First-principles data

According to r²SCAN with hybrid band edges, the a-B0.7Si0.3O1.65/4H-SiC interface (remark: a learned potential made the glass; this method failed a lab check: barrier for electrons) has a ΔEc (barrier for electrons) of 3.644 eV.